When KTlAg2Br6 (#146) is calculated with r2SCAN+rVV10 shifted to the HSE06 gap, the refractive index at 589 nm (across c) is 2.07 and the refractive index at 589 nm (along c) is 2.08.
When TaTe4I (P-1) is calculated with DFT-HSE06, the calculated band gap is 0.68 eV.
When Cs4TeSe (#123) is calculated with r2SCAN+rVV10 shifted to the HSE06 gap, the calculated onset above band gap is 0.53 eV, the onset of direct absorption at 10 per μm is 3.47 eV, the direct absorption at 589 nm is 0.00 per μm and the efficiency of an ideal solar cell 0.5 μm thick by direct absorption is 2.7 %.
We ran DFT-HSE06 on CsNaAu (#139) and found that its calculated band gap is 0.00 eV.
When CuPtGaO4 (Imma) is calculated with r2SCAN + spin-orbit coupling (remark: The undoped crystal's own electrons and holes change the coefficient by 10 μV/K or more up to 10¹⁹ per cm³ at 600 K and up to 10²⁰ at 900 K, and the second set's often at heavier doping and lower temperature too. Those values, of which some even have their sign reversed, hang on the gap, and on giving electrons and holes the same relaxation time. r2SCAN usually makes a gap too narrow. HSE06 gives these bands a gap of 1.43 eV; The holes are so heavy that they may hop rather than move in bands, which the calculation assumes), the undoped Seebeck coefficient (a, 300 K) is -660 μV/K, the undoped Seebeck coefficient (a, 600 K) is -381 μV/K, the undoped Seebeck coefficient (a, 900 K) is -309 μV/K, the undoped Seebeck coefficient (b, 300 K) is -672 μV/K, the undoped Seebeck coefficient (b, 600 K) is -377 μV/K and the undoped Seebeck coefficient (b, 900 K) is -310 μV/K.
When a film of Fm-3m KBr(100) on I4/mmm Li2CN2(101) is calculated with r2SCAN+rVV10, the work of separation is 0.371 J/m², the shortest distance across is 2.60 Å and the interface dipole is -0.144 eV.
When ZrTi2Ru (#123) is calculated with DFT-r2SCAN, the volume is 17.1 Å³/atom.
When TiRuO4 (#65) is calculated with DFT-r2SCAN, the net moment is 0.00 μB/atom.
When Sb substituting for Po in TiPo (P63/mmc) (1 in 18) is calculated with DFT-r2SCAN (remark: doubtful: the cells may differ in a second way, such as a distortion that only some of them made, so their differences needn't come from the stated change), the lattice constant a is 3.927 Å, the lattice constant c is 7.265 Å, the mean distance from the doped site to its 6 nearest neighbours is 2.698 Å and the change in volume per atom is 2.888 %.
We ran DFT-r2SCAN on Y4Al2O9 (P21/c) and found that its strongest infrared line is 339 cm-1, its strongest infrared line's intensity is 1000 km/mol, its total infrared intensity is 11531 km/mol and its highest polar longitudinal frequency is 916 cm-1.
When Na2PtS2 (Immm) is calculated with DFT-r2SCAN, the energy of formation is -1.03 eV/atom.
When a Mn(Ho) center in PrHo3S6 (#11) (on the 2e position, fractional coordinates 0.16, 0.25, 0.59) is calculated with r2SCAN with HSE06 band edges, the unpaired electrons outside 4f shells (charge +1) is 3, the unpaired electrons outside 4f shells (charge 0) is 4 and the unpaired electrons outside 4f shells (charge -1) is 5.